DFT results

Within r²SCAN + SOC, hole transport in CsSCN (cesium thiocyanate) (No. 62) is found to have a largest ratio of power factor to scattering time at room temperature of 18 ×10¹⁰ W/(m K² s), a largest ratio of power factor to scattering time at 600 K of 22 ×10¹⁰ W/(m K² s) and a largest ratio of power factor to scattering time at 900 K of 21 ×10¹⁰ W/(m K² s).
Within r2SCAN, Rb2CuCl2F4 (I4/mmm) is found to have a total magnetic moment per atom of 0.00 μ_B/atom.
Sr₂Mn(BO₃)₂ (No. 12) was studied in r²SCAN+U, where its effective mass of electrons at an angle of 6° to the normal of the ab plane equals 0.41 m_0, its effective electron mass at 6° to the a direction equals 0.68 m_0 and its effective mass of electrons along the crystallographic b axis equals 0.87 m_0.
YPdAgAu (No. 216) was studied in r2SCAN, where its ratio of absorption cross-section to particle volume for a small sphere suspended in water at wavelengths of 400 to 700 nm equals 34 μm²/μm³ and its ratio of absorption cross-section to particle volume for a small sphere suspended in water at wavelengths of 700 to 1350 nm equals 2.2 μm²/μm³.
K2LaIO6 (Fm-3m) was studied in r2SCAN, where its frequency of the uppermost O NQR line equals 2.59 MHz.
Tl₅CoCl₈ (No. 119) was studied in r²SCAN+U+rVV10 shifted to the HSE06 gap, where its calculated absorption onset relative to the band gap equals 0.07 eV, its lowest photon energy with direct absorption coefficient α_dir ≥ 10 μm⁻¹ equals 1.72 eV, its absorption coefficient at 589 nm from direct transitions equals 16 per μm and its maximum theoretical PV efficiency for a 0.5-micrometer-thick absorber (direct absorption only) equals 28.6 %.
Within r2SCAN, Ba₂ReO₃N (No. 63) is found to have a 2p orbital population per N atom (occupied states) of 4.0 and a nitrogen 2p band centre (filled states only, Fermi level at zero) of -4.97 eV.
Sr₂NiAg (No. 38) was studied in r2SCAN, where its L* value equals 79, its a* coordinate in CIELAB color space equals -2, its CIE b* equals 0.00 and its chroma C* equals 2.
Niᵢ migration in MgO (magnesium oxide) (rock-salt, doubly positive, unpaired electrons: 2) was studied in RPA+ on HSE06's orbitals (remark: this method missed its lab check), where its three-dimensional diffusion barrier equals 0.33 eV.
EuPSe₃ (No. 14) (at a temperature of 300 K) was studied in r²SCAN+rVV10, where its 50% thermal conductivity accumulation frequency equals 27 cm⁻¹ and its 90% thermal conductivity accumulation frequency equals 67 cm⁻¹.
12H polytype of cadmium iodide (No. 164) was studied in rev-vdW-DF2, where its enthalpy of formation equals -0.87 eV atom⁻¹. In the lab, CdI2 (phase not stated) shows a formation enthalpy of -48.6 kcal/mol (298 K).
Copper at an interstitial site in melt-quenched amorphous O₆₂.₅Al₂₅Si₁₂.₅ (site-averaged) was studied in HSE06 (remark: this method missed its lab check; a learned potential made the glass; HSE06 spreads holes too much in silica; only 1 of 6 sites gave a value), where its vertical transition level (+1 → 0) relative to the valence band maximum equals 5.99 eV and its energy separation from the vertical +1 → 0 level up to the conduction band edge equals -0.09 eV.
Within HSE06, a nitrogen-on-tellurium substitution in ZnIn₂TeSe₃ (No. 1) (remark: further charges may be stable) is found to have a (0/-) defect level above the top of the valence band of 0.59 eV and a (0/-) defect level below the bottom of the conduction band of 1.07 eV.
Within r²SCAN+rVV10, C12H21F2NO3S (P21) is found to have a calculated bandgap of 4.53 eV.
Within HSE06, Zr₂PdIn (No. 123) (remark: doubtful: it includes the strain energy of another functional's geometry) is found to have an enthalpy of formation of -0.53 eV atom⁻¹.
C₁₈H₁₈Br₂O₁₀ (No. 2) was studied in HSE06, where its calculated lowest direct bandgap equals 3.91 eV and its calculated Eg^SOC equals 3.72 eV.